According to HSE06+SOC, holes in LiSbS2 (C2/c, #15) has a Seebeck coefficient S at T = 300 K and doping concentration 1e+18 cm⁻³ of 342 μV K⁻¹, a Seebeck coefficient S at T = 300 K and doping concentration 1e+19 cm⁻³ of 159 μV K⁻¹ and a Seebeck coefficient S at T = 300 K and doping concentration 1e+20 cm⁻³ of 48 μV K⁻¹.
At the r²SCAN+SOC level, electrons in Ag2CdSnSe2S2 (Fmm2, #42) (remark: The undoped crystal's own electrons and holes change the coefficient by 10 μV/K or more up to 10¹⁸ per cm³ at 600 K and up to 10¹⁹ at 900 K, and the second set's often at heavier doping and lower temperature too. Those values hang on the gap, and on giving electrons and holes the same relaxation time. r2SCAN usually makes a gap too narrow. HSE06 gives these bands a gap of 0.91 eV) shows a Seebeck coefficient S at T = 300 K and doping concentration 1e+18 cm⁻³ of -195 μV K⁻¹, a Seebeck coefficient S at T = 300 K and doping concentration 1e+19 cm⁻³ of -68 μV K⁻¹ and a Seebeck coefficient S at T = 300 K and doping concentration 1e+20 cm⁻³ of -24 μV K⁻¹.